DFT results

With r²SCAN, we obtain for Bi2Rh3S2 (space group #166) a worst-axis ρ0λ of 25.7 ×10⁻¹⁶ Ω m².